Calculations on Ag1 Ba1 Ga1 Zn2 (Imm2, No. 44) with r²SCAN yield an elastic tensor component C$_{11}$ of 96.9 GPa, an elastic tensor component C$_{12}$ of 18.3 GPa, an elastic tensor component C$_{13}$ of 43.1 GPa, an elastic tensor component C$_{22}$ of 93.8 GPa, an elastic tensor component C$_{23}$ of 41.0 GPa and an elastic tensor component C$_{33}$ of 71.0 GPa.

With r2SCAN+U, we obtain for Ba2 Fe1 O5 Y1 (P2$_{1}$/c, No. 14) an elastic tensor component C$_{44}$ of 51.0 GPa, an elastic tensor component C$_{55}$ of 35.0 GPa, an elastic tensor component C$_{66}$ of 41.5 GPa, an elastic tensor component C$_{15}$ of 30.0 GPa, an elastic tensor component C$_{25}$ of 8.4 GPa and an elastic tensor component C$_{35}$ of 11.1 GPa.

Calculations on Ge1 P1 S1 (Pnna, No. 52) with r2SCAN+rVV10 yield an elastic tensor component C$_{11}$ of 88.3 GPa, an elastic tensor component C$_{12}$ of 43.9 GPa, an elastic tensor component C$_{13}$ of 13.7 GPa, an elastic tensor component C$_{22}$ of 90.4 GPa, an elastic tensor component C$_{23}$ of 10.2 GPa and an elastic tensor component C$_{33}$ of 25.2 GPa.

With r2SCAN+rVV10, we obtain for C20H16N2O2 (P-1) an elastic tensor component C$_{44}$ of 12.2 GPa, an elastic tensor component C$_{55}$ of 17.7 GPa, an elastic tensor component C$_{66}$ of 11.9 GPa, an elastic tensor component C$_{14}$ of -6.3 GPa, an elastic tensor component C$_{15}$ of 11.1 GPa and an elastic tensor component C$_{16}$ of -7.5 GPa.

Calculations on cubic perovskite strontium germanate with r²SCAN yield an elastic tensor component C$_{11}$ of 332 GPa, an elastic tensor component C$_{12}$ of 123 GPa and an elastic tensor component C$_{44}$ of 163 GPa.

Calculations on N1 Ti3 Zn1 (Pm-3m, No. 221) with r²SCAN yield an elastic tensor component C$_{11}$ of 333 GPa, an elastic tensor component C$_{12}$ of 94.3 GPa and an elastic tensor component C$_{44}$ of 88.7 GPa.

With r²SCAN, we obtain for Ag1 Al1 O8 S2 (C2/m, No. 12) an elastic tensor component C$_{44}$ of 22.4 GPa, an elastic tensor component C$_{55}$ of 17.6 GPa, an elastic tensor component C$_{66}$ of 42.1 GPa, an elastic tensor component C$_{15}$ of 17.9 GPa, an elastic tensor component C$_{25}$ of 15.1 GPa and an elastic tensor component C$_{35}$ of 20.8 GPa.

With r²SCAN, we obtain for B1 Ga1 H3 Na1 O10 P2 (C2/c, No. 15) an elastic tensor component C$_{11}$ of 127 GPa, an elastic tensor component C$_{12}$ of 23.2 GPa, an elastic tensor component C$_{13}$ of 24.8 GPa, an elastic tensor component C$_{22}$ of 130 GPa, an elastic tensor component C$_{23}$ of 73.7 GPa and an elastic tensor component C$_{33}$ of 157 GPa.

With r2SCAN+rVV10 and r2SCAN, we obtain for In1 La3 S6 (Cmc2$_{1}$, No. 36) an elastic tensor component C$_{44}$ of 21.7 GPa, an elastic tensor component C$_{55}$ of 19.2 GPa and an elastic tensor component C$_{66}$ of 20.1 GPa.

With r²SCAN, we obtain for Ba2 F2 O2 (C2/m, No. 12) an elastic tensor component C$_{46}$ of -1.1 GPa.

With r²SCAN, we obtain for Ge4 Ir1 Pt3 (Pm, No. 6) an elastic tensor component C$_{11}$ of 273 GPa, an elastic tensor component C$_{12}$ of 152 GPa, an elastic tensor component C$_{13}$ of 123 GPa, an elastic tensor component C$_{22}$ of 236 GPa, an elastic tensor component C$_{23}$ of 126 GPa and an elastic tensor component C$_{33}$ of 249 GPa.

With r²SCAN, we obtain for Ga1 N1 Ti6 (R-3, No. 148) an elastic tensor component C$_{11}$ of 238 GPa, an elastic tensor component C$_{12}$ of 91.2 GPa, an elastic tensor component C$_{13}$ of 81.7 GPa, an elastic tensor component C$_{33}$ of 252 GPa, an elastic tensor component C$_{44}$ of 63.8 GPa and an elastic tensor component C$_{14}$ of 11.6 GPa.

With r²SCAN, we obtain for β-lithium boron nitride an elastic tensor component C$_{11}$ of 148 GPa, an elastic tensor component C$_{12}$ of 58.8 GPa, an elastic tensor component C$_{13}$ of 31.6 GPa, an elastic tensor component C$_{22}$ of 82.6 GPa, an elastic tensor component C$_{23}$ of 38.1 GPa and an elastic tensor component C$_{33}$ of 118 GPa.

With r²SCAN, we obtain for Ca2InAl (Amm2) an elastic tensor component C$_{11}$ of 90.2 GPa, an elastic tensor component C$_{12}$ of 24.5 GPa, an elastic tensor component C$_{13}$ of 22.1 GPa, an elastic tensor component C$_{22}$ of 36.0 GPa, an elastic tensor component C$_{23}$ of 24.5 GPa and an elastic tensor component C$_{33}$ of 80.5 GPa.

Calculations on Co1 Ga8 Y2 (P4/mmm, No. 123) with r²SCAN yield an elastic tensor component C$_{11}$ of 166 GPa, an elastic tensor component C$_{12}$ of 44.4 GPa, an elastic tensor component C$_{13}$ of 47.1 GPa, an elastic tensor component C$_{33}$ of 163 GPa, an elastic tensor component C$_{44}$ of 46.8 GPa and an elastic tensor component C$_{66}$ of 47.8 GPa.

With r²SCAN, we obtain for TiAuZn6 (P4/mmm) an elastic tensor component C$_{11}$ of 192 GPa, an elastic tensor component C$_{12}$ of 55.7 GPa, an elastic tensor component C$_{13}$ of 96.4 GPa, an elastic tensor component C$_{33}$ of 153 GPa, an elastic tensor component C$_{44}$ of 66.1 GPa and an elastic tensor component C$_{66}$ of 28.9 GPa.

With r²SCAN, we obtain for Fe2 Ni5 Pd2 (C2/m, No. 12) an elastic tensor component C$_{46}$ of 2.1 GPa.

Calculations on KBi3O4Br2 (Amm2) with r²SCAN yield an elastic tensor component C$_{11}$ of 124 GPa, an elastic tensor component C$_{12}$ of 27.8 GPa, an elastic tensor component C$_{13}$ of 21.5 GPa, an elastic tensor component C$_{22}$ of 123 GPa, an elastic tensor component C$_{23}$ of 21.8 GPa and an elastic tensor component C$_{33}$ of 45.7 GPa.

Calculations on Al4 Ge2 Mg3 (P-62m, No. 189) with r²SCAN yield an elastic tensor component C$_{11}$ of 111 GPa, an elastic tensor component C$_{12}$ of 50.4 GPa, an elastic tensor component C$_{13}$ of 51.9 GPa, an elastic tensor component C$_{33}$ of 98.0 GPa and an elastic tensor component C$_{44}$ of 17.4 GPa.

With r²SCAN, we obtain for Au2 Ba6 Pd1 Rh1 (R3, No. 146) an elastic tensor component C$_{15}$ of -0.7 GPa.

Calculations on Hf2 N3 Zr2 (C2/m, No. 12) with r²SCAN yield an elastic tensor component C$_{11}$ of 352 GPa, an elastic tensor component C$_{12}$ of 138 GPa, an elastic tensor component C$_{13}$ of 165 GPa, an elastic tensor component C$_{22}$ of 388 GPa, an elastic tensor component C$_{23}$ of 123 GPa and an elastic tensor component C$_{33}$ of 392 GPa.

Calculations on C2 Fe1 Mg1 O6 (P-1, No. 2) with r2SCAN+U yield an elastic tensor component C$_{45}$ of 9.3 GPa, an elastic tensor component C$_{46}$ of -12.2 GPa and an elastic tensor component C$_{56}$ of -5.3 GPa.

Calculations on Nb3 O24 P6 Sb1 (R3, No. 146) with r²SCAN yield an elastic tensor component C$_{15}$ of -2.9 GPa.

Calculations on Ru5 Ti4 Y1 (P4/mmm, No. 123) with r²SCAN yield an elastic tensor component C$_{11}$ of 386 GPa, an elastic tensor component C$_{12}$ of 101 GPa, an elastic tensor component C$_{13}$ of 107 GPa, an elastic tensor component C$_{33}$ of 363 GPa, an elastic tensor component C$_{44}$ of 70.9 GPa and an elastic tensor component C$_{66}$ of 74.3 GPa.

Calculations on CuC10N2H8Cl4 (P-1) with r2SCAN+rVV10 yield an elastic tensor component C$_{44}$ of 10.7 GPa, an elastic tensor component C$_{55}$ of 6.2 GPa, an elastic tensor component C$_{66}$ of 6.1 GPa, an elastic tensor component C$_{14}$ of -1.1 GPa, an elastic tensor component C$_{15}$ of -0.3 GPa and an elastic tensor component C$_{16}$ of -0.7 GPa.

With r2SCAN+rVV10, we obtain for As3 Ga5 Te3 (Pmm2, No. 25) an elastic tensor component C$_{11}$ of 110 GPa, an elastic tensor component C$_{12}$ of 15.6 GPa, an elastic tensor component C$_{13}$ of 35.9 GPa, an elastic tensor component C$_{22}$ of 103 GPa, an elastic tensor component C$_{23}$ of 35.8 GPa and an elastic tensor component C$_{33}$ of 83.7 GPa.

Calculations on beta-silicon tetrabromide with r2SCAN+rVV10 yield an elastic tensor component C$_{44}$ of 5.8 GPa, an elastic tensor component C$_{55}$ of 5.2 GPa, an elastic tensor component C$_{66}$ of 5.5 GPa, an elastic tensor component C$_{15}$ of 1.5 GPa, an elastic tensor component C$_{25}$ of -1.1 GPa and an elastic tensor component C$_{35}$ of 0.5 GPa.

With r²SCAN, we obtain for Ge2 Pd1 Ti2 (C2/m, No. 12) an elastic tensor component C$_{46}$ of 6.5 GPa.

With r2SCAN+rVV10, we obtain for C6H12CaO12S2 (P-1) an elastic tensor component C$_{11}$ of 29.1 GPa, an elastic tensor component C$_{12}$ of 10.0 GPa, an elastic tensor component C$_{13}$ of 10.5 GPa, an elastic tensor component C$_{22}$ of 36.1 GPa, an elastic tensor component C$_{23}$ of 17.2 GPa and an elastic tensor component C$_{33}$ of 99.3 GPa.

Calculations on Ag1 O1 Sc2 Y1 (P4/mmm, No. 123) with r²SCAN yield an elastic tensor component C$_{11}$ of 159 GPa, an elastic tensor component C$_{12}$ of 91.9 GPa, an elastic tensor component C$_{13}$ of 52.7 GPa, an elastic tensor component C$_{33}$ of 186 GPa, an elastic tensor component C$_{44}$ of 65.8 GPa and an elastic tensor component C$_{66}$ of 46.8 GPa.

With r2SCAN+rVV10, we obtain for Cu1 In2 Se4 (I-4, No. 82) an elastic tensor component C$_{16}$ of -0.6 GPa.

With r²SCAN, we obtain for In2 Ni1 Pt3 Y2 (P3m1, No. 156) an elastic tensor component C$_{11}$ of 183 GPa, an elastic tensor component C$_{12}$ of 121 GPa, an elastic tensor component C$_{13}$ of 91.7 GPa, an elastic tensor component C$_{33}$ of 167 GPa, an elastic tensor component C$_{44}$ of 46.7 GPa and an elastic tensor component C$_{14}$ of 5.2 GPa.